| compound | space group | system | theory | remark | substitution energy E_sub [eV] |
|---|---|---|---|---|---|
| θ-Al2O3 | - | substitutional N impurity at the O site (site 2 of 3), 1 of 18 replaced | PBE+D3(BJ) | doubtful: it includes the strain energy of another functional's geometry | 5.0 |
| MnNiP | P-62m | C substituting for P (next to 6 Mn and 3 Ni), 1 in 9 | r²SCAN+rVV10 | doubtful: it includes the strain energy of another functional's geometry | 2.8 |
| NbZrN2 | P-6m2 | substitutional C impurity at the N site, 1 of 18 replaced | r2SCAN | - | 1.5 |
| Pb2SeTe | P-1 | substitutional As impurity at the Se site, 1 of 8 replaced | r2SCAN | doubtful: the cells may differ in a second way, such as a distortion that only some of them made, so their differences needn't come from the stated change | 1.7 |
| α-LiSiNO | - | substitutional Ag impurity at the Li site, 1 of 8 replaced | PBEsol | - | 3.8 |
| WMoAl10 | P312 | substitutional Sn impurity at the Al site (site 5 of 5), 1 of 30 replaced | SevenNet-0 (machine-learned potential) | - | 1.0 |
| NbSnS4 | P-3m1 | substitutional In impurity at the Sn site, 1 of 4 replaced | PBE+D3(BJ) | - | 0.5 |
| C2As2Te | P-3m1 | substitutional Se impurity at the Te site, 1 of 7 replaced | PBE+D3(BJ) | doubtful | -0.2 |
| Ge2SiC | P-4m2 | substitutional Al impurity at the Si site, 1 of 8 replaced | PBEsol | - | 0.7 |
| InGa2Al2As5 | Imm2 | substitutional Sn impurity at the Ga site (site 2 of 2), 1 of 6 replaced | revTPSS | doubtful: it includes the strain energy of another functional's geometry | 1.2 |
| MnN2O6 | Pa-3 | substitutional Cr impurity at the Mn site, 1 of 4 replaced | PBEsol | doubtful | 0.1 |
| SnGe2SSe2 | P3m1 | substitutional P impurity at the S site, 1 of 4 replaced | PET-MAD-S 1.6 (machine-learned potential) | doubtful: it relaxed to a cell whose proportions differ from the given one's by over 8% | 1.0 |
| Pb3Sn2S5 | C2/m | Sb substituting for S (site 1 of 3), 1 in 15 | r2SCAN | doubtful: the cells may differ in a second way, such as a distortion that only some of them made, so their differences needn't come from the stated change | 1.3 |
| C14 ZrOs2 | - | substitutional Sc impurity at the Zr site, 1 of 12 replaced | r²SCAN+SOC | doubtful: it includes the strain energy of another functional's geometry | 0.0 |
| geikielite (MgTiO3) | R-3 | substitutional vanadium impurity at the Ti site, 1 of 8 replaced | PBE | - | 2.5 |
| HfZr3N4 | R-3m | substitutional W impurity at the Zr site (site 2 of 2), 1 of 12 replaced | SCAN | doubtful: it includes the strain energy of another functional's geometry | 4.4 |